YAlF6 (space group Fm-3m); DD-r²SCANH with spin-orbit coupling; difference between the lowest direct and fundamental band gaps (E_dir − Eg) in DD-r2SCANH 0.00 eV